DFT results

formula	symmetry	functional	result
tetragonal ScVIr6	#123	DFT (PBEsol)	unit cell volume 113.7 Å³; number of formula units Z 1
monoclinic Ag8AlGa5	#6	DFT (PBEsol)	volume of the conventional unit cell 231.7 Å³; number of formula units Z 1
orthorhombic Cu2SiS3	#36	DFT (r2SCAN)	volume of the conventional unit cell (Z = 4) 418.8 Å³
monoclinic In3Sn	#12	r2SCAN+rVV10	conventional cell volume (Z = 2) 208.2 Å³; volume per atom 26.02 Å³
trigonal LiMnTe2	#164	DFT (r2SCAN)	unit cell volume (Z = 1) 96.04 Å³; volume per atom 24.01 Å³
Cu3NiO(PO4)2	P21/c	r2SCAN+U	volume of the conventional unit cell 636.6 Å³; number of atoms in the cell 60; volume per atom 10.61 Å³
cubic Sc3SiC	#221	DFT (PBEsol)	cell volume (Z = 1) 84.07 Å³
rhombohedral Li2CdSnGe2	#160	PET-OMAD-S (machine-learned potential)	cell volume V (hexagonal axes, Z = 3) 375.1 Å³
tetragonal ScTaO4	#115	MACE-MPA-0 (machine-learned potential)	unit cell volume 64.59 Å³; number of atoms in the cell 6
WMo2Co2	I4mm	DFT (r2SCAN)	unit cell volume (10 atoms) 137.3 Å³
B2 NaBr	-	DFT (PBEsol)	volume of the unit cell (2 atoms) 48.85 Å³
orthorhombic InAl2N3	#36	DFT (PBEsol)	unit-cell volume (Z = 4) 285.2 Å³